[r2SCAN] Zr2Co3Ni (R-3m, No. 166): absorptive part ε_2 of the interband dielectric function averaged from 800 to 2500 nm = 49
[r2SCAN] CaYCu2Si4 (Amm2, No. 38): absorptive part ε_2 of the interband dielectric function averaged from 800 to 2500 nm = 29
[r2SCAN] MgAgAu4Zn2 (R-3m): absorptive part ε_2 of the interband dielectric function averaged from 800 to 2500 nm = 27
[r2SCAN] RbIn4 (I4/mmm, No. 139): absorptive part ε_2 of the interband dielectric function averaged from 800 to 2500 nm = 19